First-principles data

## B2O6Sr3 in R-3c
DFT-r2SCAN results
phonon free energy at 50 K: 83 meV/atom
phonon free energy at 100 K: 81 meV/atom
phonon free energy at 200 K: 71 meV/atom
phonon free energy at 298 K: 53 meV/atom
phonon free energy at 600 K: -33 meV/atom
phonon free energy at 1000 K: -200 meV/atom

## zinc manganese sulfide (ZnMnS2) in P3m1
DFT-r2SCAN results
phonon free energy at 50 K: 38 meV/atom
phonon free energy at 100 K: 35 meV/atom
phonon free energy at 200 K: 18 meV/atom
phonon free energy at 600 K: -132 meV/atom
phonon free energy at 1000 K: -354 meV/atom